{"compound": "cristobalite-type BPO4", "space_group": "I-4", "system": "-1.5% (100) biaxial strain", "method": "GGA-PBEsol", "lowest optical phonon at the zone centre (negative if imaginary) [cm⁻¹]": 232.6, "mean lattice thermal conductivity at 300 K [W/(m K)]": 48.49, "lattice thermal conductivity across the c axis at 300 K [W/(m K)]": 51.20, "lattice thermal conductivity along the c axis at 300 K [W/(m K)]": 43.07, "mean lattice thermal conductivity at 300 K with a single isotope of each element [W/(m K)]": 48.72}
{"compound": "B2NP", "space_group": "Amm2", "method": "LDA", "lowest optical phonon at the zone centre (negative if imaginary) [cm⁻¹]": 370.0}